- SiSe2 (silicon diselenide) (Pa-3, cubic): r2SCAN+rVV10 (remark: doubtful: it includes the strain energy of another functional's geometry) energy relative to the P21/c phase 488.5 meV/atom